Calculated properties

According to DFT-r2SCAN, Sr3CaMg2 in P4/mmm (remark: doubtful) has a c-axis unscreened plasma energy of 3.279 eV.